First-principles data

- Co2SiO4 in Pnma, (100) surface: RPBE E_ads(C) from RPBE 3.97 eV